crystal, symmetry, theory, conduction-band density of states effective mass [m_0], effective electron mass mn* in the direction of lowest mass [m_0], m*e along the heaviest axis [m_0], vertical energy gap from the conduction band edge to the next band up [eV], hole density-of-states effective mass [m_0], hole effective mass in the lightest direction [m_0]
NaNbSe2, "P63/mmc, hexagonal", r2SCAN, 2.01, 0.42, 0.76, 0.80, 0.78, 0.55
KSbO2, "C2/c, monoclinic", r2SCAN, 0.66, 0.53, 0.97, 1.75, 4.58, 0.87
vacancy-ordered double perovskite Cs2SnBr6, "Fm-3m, cubic", r2SCAN, 0.37, 0.39, 0.39, 4.22, 6.44, 1.73
KTl4Se2I, "I4/mcm, tetragonal", r²SCAN+rVV10, 0.14, 0.09, 0.19, 0.64, 0.31, 0.13